Calculated properties

[DFT (r2SCAN)] Mo2Ga2C in P63/mmc, (0001) surface: ΔE_ads of undissociated H₂O at the r²SCAN level = -0.69 eV
[DFT (r2SCAN)] Ti₂TaNbAu₂N₂ in P2₁/m, monoclinic, (001) surface: ΔE_ads of undissociated H₂O at the r²SCAN level = -0.30 eV